{"compound": "orthorhombic MnSb2S4", "method": "r2SCAN", "largest spin moment within a sphere [μB]": 4.29, "best other order less best altermagnet [meV per magnetic atom]": -10}
{"compound": "As2Se3", "space_group": "P2_1/m", "method": "r2SCAN+rVV10 shifted to the HSE06 gap", "calculated onset above band gap [eV]": 0.17, "onset of direct absorption at 10 per μm [eV]": 1.51, "direct absorption at 589 nm [per μm]": 48, "efficiency of an ideal solar cell 0.5 μm thick by direct absorption [%]": 27.8}
{"compound": "Ba2ZnAsP", "space_group": "Pmmn", "method": "r2SCAN+rVV10", "shear modulus [GPa]": 20.8, "Young's modulus [GPa]": 53.9, "Poisson ratio": 0.29, "density [g/cm³]": 5.02, "hydrostatic bulk modulus [GPa]": 43.6, "universal anisotropy index": 0.95}
{"compound": "WMo3", "space_group": "Fm-3m", "system": "(100)-oriented surface, outermost layer half a plane of Mo, subsurface WMo", "method": "r2SCAN", "work function [eV]": 3.59}
{"compound": "Y2Ru2O7", "space_group": "Fd-3m", "method": "r2SCAN", "remark": "the magnetic order is undecided", "net moment [μB/atom]": 0.00}
{"compound": "Fe2V2O7", "space_group": "C2/c", "method": "HSE06", "remark": "doubtful", "calculated band gap [eV]": 1.08}
{"compound": "Ca6SnO8", "space_group": "Fm-3m", "system": "interstitial hydrogen atom", "method": "r2SCAN with HSE06 band edges", "transition level above valence band (+1/-1) [eV]": 3.94, "transition level below conduction band (+1/-1) [eV]": 0.97}
{"compound": "Ca4InO5", "space_group": "I4/m", "method": "r2SCAN", "elastic constant (C11) [GPa]": 198, "elastic constant (C12) [GPa]": 70.9, "elastic constant (C13) [GPa]": 71.5, "elastic constant (C33) [GPa]": 227, "elastic constant (C44) [GPa]": 65.6, "elastic constant (C66) [GPa]": 64.5}